DFT results

Crystal & Space group & Method & Extinction coefficient k of the film at 532 nm & Film refractive index at 532 nm \\
\hline
Mg2Ga2Se2S3 & P-3m1 & r²SCAN with the gap of HSE06, with independent particles & 0.00 & 2.52 \\